Tl2MnZr2Se6 [C2/m, No. 12] | r2SCAN+rVV10 | distance to the convex hull: 12 meV atom⁻¹ | cohesion energy: 4.46 eV/atom | density ρ: 6.22 g/cc | heat of formation with spin-orbit effects included: -1.131 eV/atom
CdSiP2 chalcopyrite | r2SCAN with spin–orbit coupling | ratio of a-axis electrical conductivity to relaxation time at 900 K without doping: 0.00031 ×10¹⁸ per Ω m s | conductivity-to-relaxation-time ratio (undoped, c direction, 900 K): 0.00022 ×10¹⁸ per Ω m s
YMgCo2 [P2/m, No. 10], double counting: fixed, bands: pbesol, kelvin: 600 | PBEsol+DMFT at 600 K with a fixed double counting, paramagnetic | DMFT gap in the paramagnetic phase: 0.0 eV | DMFT mass enhancement 1/Z: 2.18 | Sommerfeld coefficient γ per formula unit from DMFT: 58.9 mJ/(mol K²) | maximum persistent local moment μ_loc (one Cartesian component, paramagnetic DMFT): 0.83 μB | maximum DMFT instantaneous local moment √⟨m_z²⟩: 1.59 μB
RuZn [P4/nmm], (001) surface | DFT-LDA | surface energy: 1.24 J m⁻²